Computed values

- orthorhombic ordered In<sub>0.625</sub>Ga<sub>0.125</sub>Al<sub>0.25</sub>As [Amm2]: HSE unit cell volume (32 atoms) 840.2 Å³
- rhombohedral Cd1 Li1 P1 [R-3m]: GGA-PBEsol unit-cell volume (hexagonal axes, Z = 6) 335.3 Å³
- tetragonal Cu3 Ni2 [I4/mmm]: EAM (force field) unit-cell volume 116.1 Å³, number of formula units Z 2, volume per atom 11.61 Å³
- cubic Ag1 Cu1 Ir1 Ti1 [F-43m]: PET-OMAD-S (machine-learned potential) unit-cell volume 228.2 Å³, number of atoms in the cell 16, volume per atom 14.26 Å³
- L12 CrPt<sub>3</sub> [Pm-3m]: revPBE+D3 volume of the unit cell 57.20 Å³, number of formula units Z 1
- trigonal Ni5 Pt3 Si4 [P3m1]: MACE-MPA-0 (machine-learned potential) cell volume V 151.8 Å³, number of formula units Z 1
- Cs2BrI [P4/mmm]: GGA-PBE volume of the unit cell 185.4 Å³, number of formula units Z 1
- hexagonal Nd3 Sb5 Ti1 [P6<sub>3</sub>/mcm]: r²SCAN+rVV10 volume of the unit cell (Z = 2) 479.0 Å³